DFT results

compound & symmetry & functional & result \\
\hline
BaPtZn$_{2}$ & Cmcm & r2SCAN & elastic constant (C44) 18.5 GPa; elastic constant (C55) 34.8 GPa; elastic constant (C66) 18.7 GPa \\
AgScSn2Te4 & P2/m & r²SCAN+rVV10 & elastic constant (C46) 11.9 GPa \\
C$_{13}$H$_{16}$Br$_{2}$Zr & P$\bar{1}$ & r²SCAN+rVV10 & elastic constant (C45) 0.2 GPa; elastic constant (C46) 0.8 GPa; elastic constant (C56) -0.6 GPa \\
LiAgF$_{4}$ & C2/c & r2SCAN & elastic constant (C46) -0.4 GPa \\
TlBF4 & Pnma & r2SCAN & elastic constant (C44) 2.5 GPa; elastic constant (C55) 7.2 GPa; elastic constant (C66) 9.3 GPa \\
LiTiTe$_{2}$ & P$\bar{3}$m1 & r2SCAN & elastic constant (C11) 79.0 GPa; elastic constant (C12) 27.3 GPa; elastic constant (C13) 21.7 GPa; elastic constant (C33) 62.6 GPa; elastic constant (C44) 28.3 GPa; elastic constant (C14) 1.2 GPa \\
Sc$_{5}$CuGa$_{4}$ & P4/mmm & r2SCAN & elastic constant (C11) 124 GPa; elastic constant (C12) 53.6 GPa; elastic constant (C13) 79.9 GPa; elastic constant (C33) 100 GPa; elastic constant (C44) 69.0 GPa; elastic constant (C66) 70.6 GPa \\
Au8In2Ge & Immm & r2SCAN & elastic constant (C11) 126 GPa; elastic constant (C12) 106 GPa; elastic constant (C13) 118 GPa; elastic constant (C22) 122 GPa; elastic constant (C23) 105 GPa; elastic constant (C33) 132 GPa \\
C$_{7}$H$_{14}$ClN$_{10}$O$_{6}$Sm & P$\bar{1}$ & r²SCAN+rVV10 & elastic constant (C11) 33.8 GPa; elastic constant (C12) 19.6 GPa; elastic constant (C13) 23.1 GPa; elastic constant (C22) 44.9 GPa; elastic constant (C23) 16.8 GPa; elastic constant (C33) 65.1 GPa \\
C24H16N2 & Cm & r²SCAN+rVV10 & elastic constant (C46) -2.4 GPa \\
AgMgInSe$_{3}$ & Cm & r²SCAN+rVV10 & elastic constant (C11) 81.2 GPa; elastic constant (C12) 36.7 GPa; elastic constant (C13) 41.7 GPa; elastic constant (C22) 74.9 GPa; elastic constant (C23) 43.3 GPa; elastic constant (C33) 68.1 GPa \\
Ti$_{5}$Cu$_{2}$Ga$_{5}$ & C2/m & r2SCAN & elastic constant (C44) 110 GPa; elastic constant (C55) 59.9 GPa; elastic constant (C66) 73.2 GPa; elastic constant (C15) 16.5 GPa; elastic constant (C25) 0.0 GPa; elastic constant (C35) 9.1 GPa \\
Zr$_{2}$NbCo$_{2}$ & Immm & r2SCAN & elastic constant (C11) 224 GPa; elastic constant (C12) 155 GPa; elastic constant (C13) 122 GPa; elastic constant (C22) 240 GPa; elastic constant (C23) 105 GPa; elastic constant (C33) 223 GPa \\
La$_{2}$YIr$_{9}$ & R$\bar{3}$m & r2SCAN & elastic constant (C11) 307 GPa; elastic constant (C12) 177 GPa; elastic constant (C13) 130 GPa; elastic constant (C33) 355 GPa; elastic constant (C44) 43.1 GPa; elastic constant (C14) 29.1 GPa \\
YPd$_{8}$Au$_{2}$ & C2/m & r2SCAN & elastic constant (C11) 238 GPa; elastic constant (C12) 138 GPa; elastic constant (C13) 101 GPa; elastic constant (C22) 195 GPa; elastic constant (C23) 139 GPa; elastic constant (C33) 237 GPa \\
W4Mo5Cr & P4/mmm & r2SCAN & elastic constant (C11) 512 GPa; elastic constant (C12) 177 GPa; elastic constant (C13) 180 GPa; elastic constant (C33) 514 GPa; elastic constant (C44) 113 GPa; elastic constant (C66) 120 GPa \\